We ran r²SCAN on La3NiGa3Ge2 (space group P-62m) and found that its average imaginary part of the interband relative permittivity (800–2500 nm) is 25.